Simulation summary

Calculations on BaSrSi₄O₄N₄ (P1) with DFT (r2SCAN) (remark: signs depend on the cell's orientation) yield a piezoelectric strain constant d21 of -1.0 pC/N, a piezoelectric strain constant d22 of 1.9 pC/N, a piezoelectric strain constant d23 of 0.8 pC/N, a piezoelectric strain constant d24 of 1.7 pC/N, a piezoelectric strain constant d25 of 1.1 pC/N and a piezoelectric strain constant d26 of -6.2 pC/N.
When ZnSe (F-43m) is measured, the piezoelectric coefficient d14 is 1.1 pC/N (298 K). With DFT (r2SCAN), we obtain for zinc-blende ZnSe (F-43m) (remark: signs depend on the cell's orientation) a piezoelectric strain constant d14 of 0.1 pC/N.
Calculations on Cd₃BeS₄ (P4̄3m) with DFT (r2SCAN) (remark: signs depend on the cell's orientation) yield a piezoelectric strain constant d14 of 6.6 pC/N.
With DFT (r2SCAN), we obtain for BaSr3Ge2 (Pmc21) (remark: signs depend on the cell's orientation) a piezoelectric strain constant d15 of 12.8 pC/N, a piezoelectric strain constant d24 of -4.2 pC/N, a piezoelectric strain constant d31 of 2.1 pC/N, a piezoelectric strain constant d32 of -7.9 pC/N and a piezoelectric strain constant d33 of 8.1 pC/N.